Calculated properties

MACE-MPA-0 (machine-learned potential) gives TaNb2MoC3 (R3m) a volume of the unit cell (hexagonal axes, Z = 3) of 255.0 Å³.

DFT-PBEsol predicts that Sc3IrRh2Sn3 (P-62m) has a cell volume V of 167.0 Å³ and a number of atoms in the cell of 9.

CHGNet 0.3.0 (machine-learned potential) predicts that BaMgSeSO8 (R3) has a unit cell volume (hexagonal axes) of 504.6 Å³, a number of formula units Z of 3 and a volume per atom of 14.02 Å³.

DFT-PBEsol predicts that Cr3FeAl4 (P4/mmm) (remark: not the ground state) has a volume of the conventional unit cell of 104.2 Å³ and a number of formula units Z of 1.

DFT-PBEsol gives Ir6TeS3 (R3) a unit cell volume (hexagonal axes) of 500.2 Å³ and a number of formula units Z of 3.

SevenNet-0 (machine-learned potential) gives YThNi4B4C2 (Cmmm) a conventional cell volume (24 atoms) of 270.5 Å³.

DFT (r2SCAN) predicts that WMo2N (R-3m) has a volume of the conventional unit cell (hexagonal axes, Z = 3) of 157.9 Å³.

DFT (r2SCAN) predicts that RuIr (Pmma) has a volume of the conventional unit cell (Z = 2) of 55.36 Å³.

DFT (r2SCAN) gives K8Na7MoC16 (Pm) a volume of the unit cell (Z = 1) of 587.8 Å³.

DFT (r2SCAN) gives KLiZnP2O7 (P2_1/c) a unit-cell volume (Z = 4) of 640.8 Å³.

DFT-PBEsol predicts that zinc-blende cadmium(II) sulfide has a volume of the unit cell (8 atoms) of 198.6 Å³.

DFT-PBEsol gives PbCdSTe (R3m) a volume of the conventional unit cell (hexagonal axes, Z = 3) of 372.3 Å³.

DFT-PBEsol gives Be3CdSe2Te2 (C2) a cell volume V (Z = 2) of 349.4 Å³.

r2SCAN+rVV10 gives PbBr2Cl2 (C2/m) a unit-cell volume (Z = 4) of 607.4 Å³.

r2SCAN+rVV10 gives Cs2NpAt6 (Fm-3m) a unit cell volume of 1763 Å³ and a number of formula units Z of 4.

DFT (r2SCAN) predicts that YMn2Co2Ga2Ge2 (I4mm) has a unit cell volume of 276.7 Å³ and a number of atoms in the cell of 18.

r2SCAN+rVV10 predicts that Cs2TiSe4 (C2/m) has a cell volume V (28 atoms) of 1011 Å³.

PET-OMat-S (machine-learned potential) gives Sr2PdAg (P2_1/m) a conventional cell volume of 238.7 Å³ and a number of formula units Z of 2.

DFT (r2SCAN) gives Na2HgSnSe3S (P1) a unit cell volume (Z = 1) of 238.4 Å³ and a volume per atom of 29.81 Å³.

r2SCAN+U predicts that KLiNp2Br8 (P-1) has a conventional cell volume of 427.9 Å³ and a number of formula units Z of 1.

DFT (r2SCAN) predicts that AgTiF6 (P-1) has a conventional cell volume (8 atoms) of 110.9 Å³ and a volume per atom of 13.86 Å³.

DFT-PBEsol predicts that Ge2N2O (Cmc21) has a unit cell volume of 277.3 Å³ and a number of atoms in the cell of 20.

DFT-PBE predicts that ZrGeTe4 (Cmc2_1) has a volume of the conventional unit cell (24 atoms) of 770.0 Å³.

DFT (r2SCAN) gives K4InBr5 (I4/m) a volume of the conventional unit cell of 723.7 Å³ and a number of formula units Z of 2.

DFT (r2SCAN) predicts that ZnBeO2 (Pmc2_1) has a unit cell volume of 72.48 Å³ and a number of formula units Z of 2.

DFT (r2SCAN) predicts that potassium chlorostannate (K2SnCl6) (P-3m1) has a cell volume V (9 atoms) of 255.0 Å³.

PBE0 gives dithallium dicadmium sulfate (Tl2Cd2(SO4)3) (P2_13) a volume of the unit cell of 1162 Å³, a number of formula units Z of 4 and a volume per atom of 15.29 Å³.

DFT-PBEsol predicts that Co3Ni3C (P-3m1) has a cell volume of 138.5 Å³, a number of atoms in the cell of 14 and a volume per atom of 9.890 Å³.

DFT (r2SCAN) gives wurtz-kesterite CZGeS a unit cell volume (16 atoms) of 297.1 Å³.

DFT-PBEsol predicts that Sr4V2O4(Se2O5)(SeO3)4 (Fdd2) has a unit cell volume of 3918 Å³, a number of formula units Z of 8 and a volume per atom of 14.84 Å³.

optPBE-vdW gives Ag5SnSb (P4/mmm) a unit cell volume (Z = 1) of 152.9 Å³.

HSE06+D3 gives C8H18As2O4 (C2/m) a volume of the conventional unit cell (Z = 2) of 684.2 Å³.